{"compound": "Ti5FeSb3", "space_group": "P6_3/mcm", "system": "double counting: fixed, kelvin: 600", "method": "r²SCAN+DMFT at 600 K with a fixed double counting", "magnetic-ion PDOS normalized to the total DOS at the poorer DMFT gap edge (0 when the gap is absent or determined by a wide band) [%]": 0.00}
{"compound": "C14H8Fe2N6O4S4", "space_group": "P-1", "method": "DD-RSH-CAM", "highest spin moment of any atom [Bohr magnetons]": 3.748}
{"compound": "NiSnTe4", "space_group": "P2/m", "method": "r²SCAN+rVV10", "real part of the dielectric function at 633 nm": -5.4, "ε_2 at 633 nm": 21}
{"compound": "Hf2Pt2ZnHg", "space_group": "C2/m", "system": "+1.6% biaxial strain in the (001) plane", "method": "r²SCAN", "volume [Å³/atom]": 18.2}
{"compound": "Cs3Fe2Br9", "space_group": "P63/mmc", "method": "HSE06", "computed bandgap energy [eV]": 2.54}
{"compound": "R-3m CuGaO2(01-12) on Ima2 Sr2In2O5(100), fit 2", "method": "r²SCAN+rVV10", "shortest nearest-neighbor distance across the interface [Å]": 1.88, "dipole potential step across the interface [eV]": 1.03}
{"compound": "YRhIn", "space_group": "Pnma", "method": "r²SCAN", "mean imaginary part of the interband dielectric function from 800 to 2500 nm": 36}
{"compound": "CrMn2GeN", "space_group": "P-4m2", "method": "r²SCAN", "net spin moment [μB per atom]": 0.00}
{"compound": "Zr4TiCu", "space_group": "P4/mmm", "method": "PET-OMat-S (machine-learned potential)", "min. optical phonon freq. at Γ (imag. as negative) [cm⁻¹]": 70.36}
{"compound": "FePtAu2", "space_group": "P4mm", "method": "r²SCAN", "Fermi-level density of states g(E_F) in the presence of SOC [per eV per atom]": 0.54}
{"compound": "BaLaSi4N7", "space_group": "P63mc", "method": "r²SCAN", "average vibrational frequency of the barium atoms [cm⁻¹]": 102, "average vibrational frequency of the lanthanum atoms [cm⁻¹]": 143, "average vibrational frequency of the silicon atoms [cm⁻¹]": 494, "average vibrational frequency of the nitrogen atoms [cm⁻¹]": 576}
{"compound": "RuO2 (100) on As2Se3 (010)", "method": "r²SCAN+rVV10", "shortest nearest-neighbor distance across the interface [Å]": 1.79, "dipole potential step across the interface [eV]": 0.59}
{"compound": "Ru4C", "space_group": "P-3m1", "method": "r²SCAN", "computed bandgap energy [eV]": 0.00}
{"compound": "Ca6HfSe2S6", "space_group": "Fm-3m", "method": "HISS+SOC", "computed bandgap energy [eV]": 3.63}
{"compound": "Sr2NiZn3Ge4", "space_group": "P-4m2", "method": "r²SCAN", "ε″ (interband, 0.5 eV)": 74, "ε″ (interband, 0.75 eV)": 45, "ε″ (interband, 1 eV)": 31, "ε″ (interband, 1.25 eV)": 16, "ε″ (interband, 1.5 eV)": 9.8, "ε″ (interband, 2 eV)": 11}
{"compound": "film of Mg on Ge (001)", "method": "r²SCAN with HSE06 band edges", "Schottky barrier to the conduction band [eV]": 0.408, "Schottky barrier to the valence band [eV]": 0.244}